Simulation summary

1. F-43m NbFeSb(110) on F-43m ZnSe(110): r2SCAN+rVV10 W_sep 1.92 J/m^2, d_min (film–substrate) 2.41 Å, interfacial dipole shift 0.34 eV
2. BaRuAs (P4/nmm), +1% biaxial strain in the (001) plane: LDA+SOC DOS near EF (about ±0.2 eV) 0.679 states/eV per atom
3. NiGeTe₄ (#10): r2SCAN+rVV10 principal EFG component Vzz at the Ni site 1.34 ×10²¹ V/m², (Vxx − Vyy)/Vzz at the Ni site 0.78, magnitude of the Ni quadrupole coupling constant 5.26 MHz, max. NQR freq. (Ni) 2.88 MHz, principal EFG component Vzz at the Ge site 2.13 ×10²¹ V/m², (Vxx − Vyy)/Vzz at the Ge site 0.20
4. c-silicon, Sn–Pt defect pair (Sn_Si–Pt_Si): HSE06 association energy (Fermi level at the valence band maximum, energy released on pairing) 0.24 eV, association energy (Fermi level in the middle of the gap, energy released on pairing) 0.25 eV, association energy (Fermi level at the conduction band minimum, energy released on pairing) 0.11 eV, association energy (neutral pair from neutral constituents, energy released on pairing) 0.25 eV
5. Ag2HgSiS4 (Pmn21): r2SCAN (remark: signs depend on the cell's orientation) NLO coefficient d33 38.2 pm/V, NLO coefficient d31 -12.9 pm/V, NLO coefficient d32 -12.3 pm/V
6. zinc vanadium oxide Zn₄V₂O₉ (#4), p-type conduction: HSE06 thermopower at 600 K for a doping level of 1e+18 cm⁻³ 736 uV/K, thermopower at 600 K for a doping level of 1e+19 cm⁻³ 538 uV/K, thermopower at 600 K for a doping level of 1e+20 cm⁻³ 340 uV/K, thermopower at 600 K for a doping level of 1e+21 cm⁻³ 140 uV/K
7. intermetallic Ba₂SrZn (#123): PBEsol frequency of the lowest Γ-point optical mode (negative values denote imaginary frequencies) 48.91 cm-1, basal-plane resistivity due to electron-phonon scattering at 300 K 49.09 μΩ cm, c-axis resistivity due to electron-phonon scattering at 300 K 77.94 μΩ cm, λep 0.463, electron mean free path at 300 K 4.031 nm
8. AgC6F5 (Cmcm), F vacancy, site 8g at 0.24 0.16 0.25: HSE06 (remark: further charges may be stable) (+/0) level relative to the valence band maximum 0.03 eV, (+/0) level's depth below the conduction band minimum 3.97 eV, (0/-) level relative to the valence band maximum 3.01 eV, (0/-) level's depth below the conduction band minimum 0.98 eV
9. strontium manganese uranium oxide Sr₂MnUO₆ (#14), for T = 600 K: r2SCAN+U lattice contribution to the thermal conductivity parallel to a 1.8 W/(m K), κL along b 1.7 W/(m K), lattice thermal conductivity κl in the c direction 1.8 W/(m K)
10. BaCaGaGe (Amm2): r2SCAN ε1 at 633 nm 5.7, optical dielectric constant (imaginary part, 633 nm) 18
11. AgTeBr (P21/m): r2SCAN+rVV10 shifted to the HSE06 gap calculated offset of the absorption onset above the band gap 0.73 eV, direct absorption edge (α = 10 μm⁻¹) 2.15 eV, direct absorption coefficient at 589 nm 8.5 per μm, maximum theoretical PV efficiency for a 0.5-micrometer-thick absorber (direct absorption only) 14.8 %
12. hexagonal tungsten carbide (#187), for T = 300 K: r2SCAN (remark: metallic, and in good metals electrons carry most of the heat; the lattice part leaves out scattering by electrons, so may be too high) Wiedemann–Franz estimate of κe at T = 300 K 57 W/(m K), lattice contribution to the thermal conductivity parallel to a 400 W/(m K), κL along b 400 W/(m K), lattice thermal conductivity κl in the c direction 450 W/(m K); vs measured: thermal conductivity 1.21 W/(cm K), or 121 W/(m K) (simple hexagonal)
13. silver lead indium bromide Ag₂PbInBr₈ (#10): HSE06 calculated single-spin-channel band gap 2.42 eV
14. Al in place of Si at the interface of SiO2 on Si(110), graded model, 1.59×10¹⁴ per cm²: r2SCAN (remark: a nearly equal site gives another shift; an idealized interface; this method failed its lab check) solute segregation energy ΔE_seg referenced to a bulk-like site in Si -0.85 eV
15. Mg3FeSi2O8 (Pmc21): r2SCAN+U % change in a per 1% change in cell volume 0.31, percentage b-axis strain at 1% volumetric strain 0.23, Δc/c0 in percent at a ΔV/V0 of 1% 0.47
16. zirconium molybdate (#12), interstitial O (Oᵢ): r2SCAN+rVV10 with HSE06 band edges free-to-bound emission linewidth at 300 K (electron capture in charge state +1) 0.80 eV
17. lanthanum vanadium nitride LaVN₂ (#5): r2SCAN product of resistivity and electron mean free path along the least favourable axis 138 ×10⁻¹⁶ Ω m²
18. Ba2MgH6 (P-3m1): r2SCAN band gap pressure coefficient 1.0 meV/GPa, calculated hydrostatic deformation potential of the gap (dE_g/dlnV) -0.04 eV, calculated logarithmic volume derivative of the minimum direct bandgap -0.54 eV, bulk modulus under hydrostatic loading 40.1 GPa
19. Co3PdAs2 (P4mm), double counting: fixed, bands: r2scan, kelvin: 600: r2SCAN+DMFT at 600 K with a fixed double counting spectral weight on magnetic ions normalised to the total at the poorer edge of the DMFT energy gap, assigned 0 if there is no gap or a broad band sets it 0.00 %
20. K₂MgSnPo₄ (#121): r2SCAN+rVV10 shifted to the HSE06 gap ordinary refractive index at 589 nm 3.86, refractive index along the c axis at 589 nm 4.47
21. BaAgTeF (P4/nmm), (101) surface, ending in Te over AgF: r2SCAN+rVV10 surface relaxation Δz of the outer Te atoms (relative to the slab center, outward positive) 0.06 Å
22. Ta₂MoCO₂ (#6): PBEsol frequency of the lowest Γ-point optical mode (negative values denote imaginary frequencies) 106.9 cm-1
23. intermetallic La₂Rh₃Bi₂ (#59): r2SCAN+rVV10 bulk elastic modulus 72 GPa
24. magnesium nickel fluoride MgNi₂F₆ (#162): r2SCAN+U elastic constant C11 182 GPa, elastic constant C12 83.2 GPa, elastic constant C13 83.4 GPa, elastic constant C33 130 GPa, elastic constant C44 66.6 GPa, elastic constant C15 -5.1 GPa
25. (011̄) C₄H₂₀MnN₄O₁₈V₆ surface (#2), terminated by H (out of O₂H₂) over a half-occupied layer of H, COH (out of C₂OH₂), a half-occupied layer of H, 2 N, CH (out of C₂OH₂), a half-occupied layer of H, VO₂, H, O₂H (out of O₂H₂) and O: r2SCAN+U+rVV10 local magnetic moment of the topmost Mn atoms 4.05 μB
26. (100) ordered Cd₀.₈Hg₀.₂S₀.₈Se₀.₂ surface (#44), t_film = 8.3 Å: r2SCAN surface electron affinity (EA) 4.39 eV
27. bismuth copper molybdenum oxide BiCuMo₂O₈ (#1), p-type conduction: HSE06 with spin–orbit coupling thermopower at 900 K for a doping level of 1e+18 cm⁻³ 773 uV/K, thermopower at 900 K for a doping level of 1e+19 cm⁻³ 582 uV/K, thermopower at 900 K for a doping level of 1e+20 cm⁻³ 384 uV/K, thermopower at 900 K for a doping level of 1e+21 cm⁻³ 182 uV/K
28. molybdenum diselenide (#187): r2SCAN NLO coefficient d_powder 1.07 pm/V, d_max for E(2ω) ∥ E(ω) 1.55 pm/V, nonlinear optical Miller delta δM 0.001 pm/V
29. intermetallic Nb₂W₆Mo₃ (#12): r2SCAN atomic volume 16.1 Å³/atom
30. TlIn2GaCl4 (P2/m): r2SCAN+rVV10 energy above the ground-state hull 150 meV atom⁻¹, cohesive energy Ec 2.91 eV per atom, volumetric mass density 4.39 g/cm³, energy of formation including the spin-orbit interaction -0.895 eV per atom
31. Ba₆SrZr(BO₃)₆ (#148), for T = 300 K: r2SCAN lattice thermal conductivity κL of an individual 100 nm crystallite along the a axis 1.1 W/(m K), lattice thermal conductivity along the b axis within a single 100 nm grain 1.1 W/(m K), κL ∥ c (within one 100 nm grain) 1.3 W/(m K)
32. Fm-3m Au(111) on Fm-3m PbSe(111): r2SCAN+rVV10 d_min (film–substrate) 2.86 Å, interfacial dipole shift 1.07 eV